First-principles data

With r²SCAN+D3(BJ), we obtain for 1T-PtS2 [P-3m1] (+1.12% shear strain between [1-100] and [0001]) a strain energy of 0.188 meV atom⁻¹ and a shearing stress of 0.287 GPa.

Calculations on La2MgO6Si [I4/m] (-2.4% (001) biaxial strain) with DFT (r2SCAN) yield a strain energy of 15.49 meV atom⁻¹ and an average in-plane normal stress (+ tensile, − compressive) of -9.765 GPa.

With DFT (r2SCAN), we obtain for α-PbO2-type titanium dioxide (-1% (001) biaxial strain) a strain energy of 2.410 meV atom⁻¹ and an average in-plane normal stress (+ tensile, − compressive) of -3.849 GPa.

With DFT-PBEsol, we obtain for Br3CdCl3RbSb [P1] (uniaxial ε_[100] = +1.6%, ε⊥ = 0) a strain energy of 0.664 meV atom⁻¹ and a uniaxial stress σ (positive in tension) of 0.382 GPa.

Calculations on CuAu-I Ga0.5Al0.5As (-0.75% (100) biaxial strain) with GFN1-xTB (tight binding) yield a strain energy of 0.923 meV atom⁻¹ and an average in-plane normal stress (+ tensile, − compressive) of -0.870 GPa.

Calculations on Ga5Al2Sb7 [I-4m2] (-1.2% uniaxial strain along [001]) with PET-MAD-S 1.6+D3(BJ) (machine-learned potential) yield a strain energy of 0.662 meV atom⁻¹ and a uniaxial stress σ (positive in tension) of -0.601 GPa.

With DFT-PBEsol, we obtain for C3GeSi3Sn [Cm] (+0.5% (010) biaxial strain) a strain energy of 0.659 meV atom⁻¹ and an average in-plane normal stress (+ tensile, − compressive) of 1.627 GPa.

Calculations on ordered GaSc0.5Al1.5N2P [Cm] (+2% (001) biaxial strain) with DFT-PBEsol yield a strain energy of 6.998 meV atom⁻¹ and an average in-plane normal stress (+ tensile, − compressive) of 3.886 GPa.

With DFT (r2SCAN), we obtain for Be7CdS5Se3 [P3m1] (+1.5% biaxial (0001) strain at constant perpendicular cell length) a strain energy of 4.540 meV atom⁻¹ and an average in-plane normal stress (+ tensile, − compressive) of 2.813 GPa.

With PET-MAD-S 1.6 (machine-learned potential), we obtain for Rh3Zn [Imm2] (+0.75% (100) biaxial strain) a strain energy of 1.907 meV atom⁻¹ and an average in-plane normal stress (+ tensile, − compressive) of 2.947 GPa.

With DFT (LDA), we obtain for ordered In0.4Al0.6P0.2As0.8 [I-4m2] (+1.2% shear deformation between [001] and [100]) a strain energy of 0.505 meV atom⁻¹ and a shearing stress of 0.567 GPa.

Calculations on Ge5Pb3 [Amm2] (+1.5% (010) biaxial strain) with PET-OMat-S (machine-learned potential) (remark: doubtful: it relaxed to a cell whose proportions differ from the given one's by over 8%) yield a strain energy of 1.573 meV atom⁻¹ and an average in-plane normal stress (+ tensile, − compressive) of 0.528 GPa.

With Stillinger-Weber (force field), we obtain for hexagonal cadmium sulphide ([1-100] axis strained uniaxially by +1%) a strain energy of 0.807 meV atom⁻¹ and a uniaxial stress σ (positive in tension) of 1.039 GPa.

With r²SCAN+D3(BJ)-ATM, we obtain for C3GeSi5Sn3 [Cm] (-1.5% (001) biaxial strain) a strain energy of 6.731 meV atom⁻¹ and an average in-plane normal stress (+ tensile, − compressive) of -4.078 GPa.

With PET-OMat-S+D3(BJ) (machine-learned potential), we obtain for ordered CrS1.5Se0.5 [P3m1] (-0.5% (0001) biaxial strain) a strain energy of 0.609 meV atom⁻¹ and an average in-plane normal stress (+ tensile, − compressive) of -1.245 GPa.

Calculations on Ag2O4SiZn [Pc] ([001] axis strained uniaxially by +1%) with DFT-PBEsol yield a strain energy of 0.189 meV atom⁻¹ and a uniaxial stress σ (positive in tension) of 0.480 GPa.

Calculations on 4H-ZnS [P63mc] (+3.6% biaxial strain in the (0001) plane) with DFT-PBEsol yield a strain energy of 22.37 meV atom⁻¹ and an average in-plane normal stress (+ tensile, − compressive) of 5.107 GPa.

Calculations on CuAgB2Se4 [I-4] (+1% biaxial strain in the (001) plane) with DFT (r2SCAN) yield a strain energy of 1.083 meV atom⁻¹ and an average in-plane normal stress (+ tensile, − compressive) of 0.991 GPa.

Calculations on RuAl2 [Fddd] (-0.5% biaxial strain in the (100) plane) with MACE-MPA-0 (machine-learned potential) yield a strain energy of 0.831 meV atom⁻¹ and an average in-plane normal stress (+ tensile, − compressive) of -1.942 GPa.

With DFT (r2SCAN), we obtain for BiNiRhSbSr [P4/nmm] (+2.25% shear deformation between [100] and [001]) (remark: doubtful) a strain energy of 1.074 meV atom⁻¹.

Calculations on BrF2Rb [P63/mmc] (-2% (0001) biaxial strain) with DFT (LDA) yield a strain energy of 1.158 meV atom⁻¹ and an average in-plane normal stress (+ tensile, − compressive) of -0.376 GPa.

Calculations on ordered Sc0.5Ga0.25Al0.25N [P4/mmm] (+2.4% biaxial (001) strain at constant perpendicular cell length) with DFT-PBEsol yield a strain energy of 17.07 meV atom⁻¹ and an average in-plane normal stress (+ tensile, − compressive) of 10.85 GPa.

With rSCAN, we obtain for GaAl2P3 [P3m1] (+2% uniaxial strain along [0001]) a strain energy of 4.062 meV atom⁻¹ and a uniaxial stress σ (positive in tension) of 3.241 GPa.

Calculations on 3C-silicon carbide [F-43m] (+2% biaxial (111) strain at constant perpendicular cell length) with MEAM (force field) yield a strain energy of 13.67 meV atom⁻¹ and an average in-plane normal stress (+ tensile, − compressive) of 10.15 GPa.